## InNbO4 in Imm2
SevenNet-0+D3(BJ) (machine-learned potential) results
unit cell volume: 252.8 Å³
number of atoms in the cell: 12

## wurtzite SiGe in P63mc
r²SCAN results
unit cell volume: 85.15 Å³
number of formula units Z: 2

## Cu2CdSnO4 in #99
rVV10 results
unit cell volume: 116.6 Å³
number of formula units Z: 1
volume per atom: 14.57 Å³

## ZrCo2Pt in #123
r²SCAN results
unit cell volume: 57.04 Å³
number of formula units Z: 1

## C2H6AlF4N5 in Fdd2
r²SCAN+rVV10 results
unit cell volume (288 atoms): 2635 Å³
volume per atom: 9.150 Å³

## Ga4GeS8 in C2/m
PBE+D3(BJ) results
unit cell volume (26 atoms): 539.9 Å³

## Ta2PdS6 in C2/m
r²SCAN+rVV10 results
unit cell volume (18 atoms): 351.0 Å³

## Hf3NbCN3 in Amm2
HSE results
unit cell volume: 184.6 Å³
number of atoms in the cell: 16